DFT results

| Compound | Symmetry | Functional | Imaginary part of the interband dielectric function at 3 eV | Imaginary part of the interband dielectric function at 5 eV |
|---|---|---|---|---|
| Sr2PdSi | R3m | r2SCAN+rVV10 | 3.1 | 3.3 |